RbYMnWO6 in P21
functional: r²SCAN
lead of the best altermagnetic order over the best other: -6.3 meV per magnetic atom